At the r2SCAN level, ordered BaZnSn0.5Ge0.5 (P-6m2) shows a stiffness matrix element C11 of 89.0 GPa, a stiffness matrix element C12 of 22.9 GPa, a stiffness matrix element C13 of 23.8 GPa, a stiffness matrix element C33 of 63.9 GPa and a stiffness matrix element C44 of 28.0 GPa.